crystal & symmetry & theory & result \\
\hline
W$_2$S$_3$Se & P$\bar{3}$m1 & PET-OMat-S+D3(BJ) (machine-learned potential) & unit cell volume 218.5 Å³; number of formula units Z 2; volume per atom 18.21 Å³ \\
CdAs$_2$ & I4$_1$22 & PET-OMAD-S (machine-learned potential) & volume of the unit cell 297.3 Å³; number of atoms in the cell 12 \\
TaPdS$_2$ & R$\bar{3}$m & PBEsol & volume of the conventional unit cell (hexagonal axes) 205.7 Å³; number of formula units Z 3 \\
SrNiAgZn & R3m & r²SCAN & unit-cell volume (hexagonal axes, 12 atoms) 259.3 Å³ \\
CaPtSn & P2$_1$3 & SG4 & unit cell volume (12 atoms) 307.2 Å³; volume per atom 25.60 Å³ \\
rock salt KF & - & PBEsol+SOC & unit cell volume (Z = 4) 149.5 Å³ \\
Sc$_2$SbTe & P4/mmm & WC & volume of the unit cell (Z = 1) 98.43 Å³ \\
Sm2CoGa8 & P4/mmm & r²SCAN & unit cell volume (Z = 1) 201.1 Å³ \\
ScAg$_2$Cd & Fm$\bar{3}$m & r²SCAN & volume of the conventional unit cell (16 atoms) 302.4 Å³ \\
Ti$_3$NbSi$_2$ & Cmmm & SevenNet-l3i5 (machine-learned potential) & unit cell volume (12 atoms) 187.4 Å³; volume per atom 15.62 Å³ \\
ZnSiN$_2$ & P$\bar{6}$m2 & PBE+D3(BJ) & cell volume V (4 atoms) 46.24 Å³ \\
Ta$_6$WFe$_6$ & R$\bar{3}$m & r²SCAN & cell volume (hexagonal axes) 572.5 Å³; number of formula units Z 3 \\
Nb$_4$N$_3$ & R$\bar{3}$m & PET-MAD-S 1.6 (machine-learned potential) & volume of the unit cell (hexagonal axes, 21 atoms) 254.0 Å³ \\
CdBe$_4$Te$_5$ & I$\bar{4}$ & r2SCAN+rVV10 & cell volume 491.0 Å³; number of formula units Z 2 \\
FePt$_2$Ni$_5$ & P4/mmm & EAM (force field) & cell volume V 92.07 Å³; number of atoms in the cell 8; volume per atom 11.51 Å³ \\
AlGeO$_3$ & P$\bar{3}$1m & HSE06 & unit cell volume (10 atoms) 116.4 Å³ \\
CoCu$_2$Sn & Pmmn & PBE & unit cell volume (Z = 2) 111.3 Å³ \\
Mg$_3$Sb$_2$ & P$\bar{3}$m1 & LDA & volume of the conventional unit cell 124.5 Å³; number of formula units Z 1 \\
Sr4AuCd3 & Pmm2 & r²SCAN & conventional cell volume (8 atoms) 271.0 Å³ \\
ScNiZnAl & F$\bar{4}$3m & mBEEF & unit cell volume 235.5 Å³; number of formula units Z 4 \\
TaCo$_2$Cu & P4/mmm & r²SCAN & unit cell volume (4 atoms) 48.40 Å³ \\
LiNb$_8$O$_9$ & Pmmm & r²SCAN & unit cell volume (18 atoms) 221.0 Å³ \\
Ti$_3$SnO & Pm$\bar{3}$m & r²SCAN & cell volume V 74.45 Å³; number of atoms in the cell 5; volume per atom 14.89 Å³ \\
Sc$_2$Co$_3$PtAg$_2$ & Fmmm & PET-OMat-S (machine-learned potential) & volume of the unit cell (32 atoms) 485.2 Å³ \\
2H-MoTe2 & P63/mmc & rev-vdW-DF2 & volume of the conventional unit cell 153.9 Å³; number of atoms in the cell 6 \\
NaHgP & P63mc & PBE & conventional cell volume (6 atoms) 153.4 Å³; volume per atom 25.57 Å³ \\
TiTaRu$_2$Si$_4$ & P4mm & r²SCAN & unit-cell volume 117.9 Å³; number of atoms in the cell 8; volume per atom 14.74 Å³ \\
MoHg6 & Fm-3m & PBEsol & cell volume 608.2 Å³; number of atoms in the cell 28 \\
Mg2SnSiN4 & I-42m & PET-OMat-S (machine-learned potential) & cell volume (16 atoms) 198.5 Å³; volume per atom 12.41 Å³ \\
ThB$_{12}$ & Fm$\bar{3}$m & r²SCAN & unit cell volume (Z = 4) 438.7 Å³; volume per atom 8.437 Å³ \\
Zr$_2$PtPdSi$_2$ & P$\bar{6}$m2 & PET-OMAD-S (machine-learned potential) & volume of the conventional unit cell 100.6 Å³; number of formula units Z 1 \\
orthorhombic CrB & - & PET-OMat-S (machine-learned potential) & unit-cell volume (Z = 4) 66.66 Å³ \\